Q: What does r2SCAN give for NbFeAl (Imma)?
A: The atomic volume is 14.5 A^3/atom.